Simulation summary

Mn2RuInN [P4/mmm, no. 123]; LDA; magnetic moment per atom 0.50 μ_B/atom
La2GdAl3Te6 [P1, no. 1]; HSE06; magnetic moment per atom 0.58 μ_B/atom
KGaPaCl6 [P-31c, no. 163]; r²SCAN+rVV10; magnetic moment per atom 0.11 μ_B/atom
EuAg5 [P6/mmm, no. 191]; r²SCAN; magnetic moment per atom 1.21 μ_B/atom
MnNiSn [F-43m, no. 216]; r²SCAN; magnetic moment per atom 1.24 μ_B/atom
Sr5Mn2N6 [C2/c]; r²SCAN; magnetic moment per atom 0.00 μ_B/atom
Eu2B2O5 [P21/c, no. 14]; r²SCAN; magnetic moment per atom 1.56 μ_B/atom
Cs2TcO4 [Pnma]; r²SCAN; magnetic moment per atom 0.00 μ_B/atom
Ba2PbBiO6 [C2/m, no. 12]; r²SCAN; magnetic moment per atom 0.00 μ_B/atom
hexagonal Gd2O3, biaxially strained by -1.2% in the (10-10) plane; TASK; magnetic moment per atom 2.80 μ_B/atom
YMnCoSi2 [I-4m2, no. 119]; r²SCAN (remark: the magnetic order is undecided); magnetic moment per atom 0.69 μ_B/atom
CrRu6Ga5 [Immm, no. 71]; r²SCAN; magnetic moment per atom 0.07 μ_B/atom